crystal, space group, theory, result
MoZrS3Te, "P3m1, #156", vdW-DF2, unit-cell volume 150.1 Å³; number of atoms in the cell 6
ordered Cd0.5Zn0.5Te0.75Se0.25, "C2, #5", r2SCAN, volume of the conventional unit cell (16 atoms) 481.3 Å³
Co3Ti3GeSi2, "P-62m, #189", PBE, conventional cell volume (Z = 1) 119.3 Å³
Ir2Re, "I4/mmm, #139", PBE, cell volume 87.66 Å³; number of formula units Z 2